DFT results

BNO₄ (#4) by r2SCAN+rVV10 => volume of the conventional unit cell 139.7 Å³, number of formula units Z 2, volume per atom 11.64 Å³
GaCu₃S₄ (#31) by r2SCAN => conventional cell volume (Z = 2) 287.2 Å³
Sn₂Ca₃O₇ (#63) by r2SCAN => unit cell volume (48 atoms) 629.8 Å³
RbLaTi2O6 (P4/mmm) by WC => unit cell volume (Z = 1) 120.2 Å³, volume per atom 12.02 Å³
Ga3N2O2F11 (C2/c) by r2SCANh => cell volume 878.4 Å³, number of formula units Z 4
In2GeSiO7 (Cm) by SevenNet-0 (machine-learned potential) => unit-cell volume (22 atoms) 284.5 Å³, volume per atom 12.93 Å³
Ba₃Ge₄ (#71) by r2SCAN => cell volume V (14 atoms) 428.0 Å³
Rb₅FrF₆ (#12) by r2SCAN => conventional cell volume (24 atoms) 564.7 Å³
La2MgRhO6 (P21/c) by r2SCAN => conventional cell volume (Z = 2) 246.0 Å³, volume per atom 12.30 Å³
TbB₂C₂ (#127) by r2SCAN => volume of the conventional unit cell (Z = 2) 102.5 Å³
Pd₅Ca (#216) by PBEsol => unit cell volume 402.1 Å³, number of atoms in the cell 24
InB4Sb5 (Imm2) by PET-OMat-S (machine-learned potential) => unit cell volume 421.4 Å³, number of formula units Z 2, volume per atom 21.07 Å³